DFT results

At the r2SCAN+rVV10 level, CoRuWTe6 [P-1] shows a conventional cell volume (Z = 4) of 876.6 Å³.

According to r²SCAN, HfNi$_{6}$Si [P4/mmm, #123] has a conventional cell volume of 91.92 Å³, a number of formula units Z of 1 and a volume per atom of 11.49 Å³.

According to LDA, In$_{2}$Al$_{2}$N$_{3}$As [Cm, #8] has a conventional cell volume (Z = 2) of 244.2 Å³.

According to r²SCAN, ordered Sc$_{0.5}$In$_{0.5}$N [P3m1, #156] has a conventional cell volume of 60.09 Å³ and a number of atoms in the cell of 4.

According to revPBE, IrO2 [P42/mnm] has a conventional cell volume of 65.81 Å³ and a number of atoms in the cell of 6.

According to GGA-PBE, Co3Ag3Ga2 [Pmmm] has a conventional cell volume of 116.5 Å³, a number of formula units Z of 1 and a volume per atom of 14.56 Å³.

At the r²SCAN level, CaCu$_{4}$Sb$_{2}$ [P4$_{2}$/mnm, #136] shows a conventional cell volume (14 atoms) of 253.9 Å³ and a volume per atom of 18.13 Å³.

At the r²SCAN level, Cs2Au2Zn2Te3Se [Cm] shows a conventional cell volume of 674.9 Å³ and a number of atoms in the cell of 20.

At the r²SCAN level, BaSrSn$_{4}$ [P2/m, #10] shows a conventional cell volume of 207.1 Å³, a number of formula units Z of 1 and a volume per atom of 34.52 Å³.

At the MACE-MPA-0 (machine-learned potential) level, Cd$_{2}$Sc$_{3}$Ag [P4/mmm, #123] shows a conventional cell volume (6 atoms) of 130.0 Å³.

According to PET-OMat-S (machine-learned potential), ZrPdSi4 [Amm2] has a conventional cell volume of 187.7 Å³ and a number of atoms in the cell of 12.

According to LDA, MgCd$_{3}$O$_{4}$ [P3m1, #156] has a conventional cell volume of 117.7 Å³ and a number of formula units Z of 1.